DFT (r2SCAN) predicts that AlGa₇Gd₈O₂₄ (P1̄) has a conventional cell volume of 444.8 Å³ and a number of formula units Z of 1. r2SCAN+rVV10 gives Zr₄Se₂TeS₅ (Cm) a conventional cell volume of 599.9 Å³ and a number of formula units Z of 2. OFR2 predicts that BiPd₂Te (P6̄m2) has a conventional cell volume (4 atoms) of 86.89 Å³. MACE-MPA-0 (machine-learned potential) gives Mo2GeSi3 (P4mm) a conventional cell volume of 83.89 Å³ and a number of formula units Z of 1.